DFT results

DFT (r2SCAN) predicts that a neutral Ag-site vacancy (V_Ag) in AgCu7 (space group Fm-3m) (in the silver-rich limit) has a formation energy before geometry optimization of 0.97 eV and a total moment difference (final − initial) of 0.0 Bohr magnetons.
r²SCAN+U gives MgMnVP2O8F2 (space group P-1) an average QTAIM charge of Mg of 1.78 e, an average QTAIM charge of Mn of 1.63 e, an average QTAIM charge of V of 2.35 e, an average QTAIM charge of P of 3.90 e, an average QTAIM charge of O of -1.50 e and an average QTAIM charge of F of -0.79 e.
hybrid DFT (HSE06) predicts that TiLaCsS4 (space group P2_1/m) has a computed Eg^dir of 3.26 eV and a computed band gap including spin-orbit coupling of 3.21 eV.
DFT (r2SCAN) gives CuPtLa2 (space group P2_1/m) an interband contribution to ε2 at 0.5 eV of 59, an interband contribution to ε2 at 0.75 eV of 35, an interband contribution to ε2 at 1 eV of 29, an interband contribution to ε2 at 1.25 eV of 23, an interband contribution to ε2 at 1.5 eV of 17 and an interband contribution to ε2 at 2 eV of 11.
HSE06 + spin-orbit coupling predicts that n-type carriers in calcium ferrite-type Al2MgO4 has a largest ratio of power factor to scattering time at 600 K of 7.1 ×10¹⁰ W/(m K² s) and a largest ratio of power factor to scattering time at 900 K of 13 ×10¹⁰ W/(m K² s).
DFT (r2SCAN) gives IrCoMnSi (space group F-43m) a bulk elastic modulus of 241 GPa.
HSE06 + spin-orbit coupling predicts that holes in Ag2ZnSnS4 (space group I-42m) has a largest ratio of power factor to scattering time at 300 K of 10 ×10¹⁰ W/(m K² s), a largest ratio of power factor to scattering time at 600 K of 31 ×10¹⁰ W/(m K² s) and a largest ratio of power factor to scattering time at 900 K of 51 ×10¹⁰ W/(m K² s).
DFT (r2SCAN) gives Al2Ag4Mg (space group R-3m) an interband contribution to ε2 at 3 eV of 8.9 and an interband contribution to ε2 at 5 eV of 2.9.
DFT (r2SCAN) gives FeMo8Ta(501) (space group P4/m) a surface energy of 3.10 J m⁻².
DFT (r2SCAN) predicts that Al3Ti(101) (space group I4/mmm) (terminated by half a layer of Al over Al, Al, Ti, Al, Al, Al and Ti) has a workfunction of 4.42 eV.
DFT (r2SCAN) predicts that Rb2PO3 (space group C2/m) has a heat of formation of -2.27 eV per atom.
hybrid DFT (HSE06) gives TiK2Si3O9 (space group P6_3/m) a magnetic moment per atom of 0.00 μ_B/atom.
hybrid DFT (HSE06) predicts that CaZrAs2O8(332) (space group I-4m2) (terminated by O over O and 2 O, from the bulk band edges) has a surface electron affinity χ of 2.58 eV.
hybrid DFT (HSE06) predicts that the Cu interstitial (Cu_i) in Te33.33O66.67 glass (averaged over sites) (remark: this method failed its lab check; a learned potential made the glass) has a (+1/-1) level relative to the valence band maximum of 2.43 eV and a (+1/-1) level's depth below the conduction band minimum of 1.49 eV.
DFT (r2SCAN) gives Sr2Rh3IrAs4 (space group P-4m2) a heat of formation of -0.80 eV per atom.
DFT (r2SCAN) gives GaNi2La5 (space group I4/mcm) a product of resistivity and electron mean free path along the least favourable axis of 35.4 ×10⁻¹⁶ Ω m².